Simulation summary

## Tl2TeO3 (thallium tellurite) in P2_1/c, monoclinic
r2SCAN+rVV10 results
layer ionisation energy: 5.21 eV
layer electron affinity: 1.93 eV
layer thickness between outermost nuclei: 3.50 Å
layer spacing in the crystal: 5.51 Å
shortest contact between layers: 2.94 Å